Simulation summary

Ga$_4$TiO$_8$ (space group C2/m) was studied in DFT (PBEsol), where its 50th-percentile optical transition energy equals 7.579 eV.

Within WC, B20 OsSi is found to have a 50th-percentile optical transition energy of 2.984 eV.

Within DFT (r2SCAN), LaIn$_2$BiSe$_4$ (space group P2/m) (biaxially strained by +1.2% in the (010) plane) is found to have a 50th-percentile optical transition energy of 3.070 eV, an energy relative to the unstrained structure of 1.792 meV/atom and an average in-plane stress (tensile positive) of 0.804 GPa.